First-principles data

We ran HSE06 on tetragonal Hg2SiGeP4 (space group I-4) and found that its cell volume is 347.6 Å³ and its number of atoms in the cell is 16.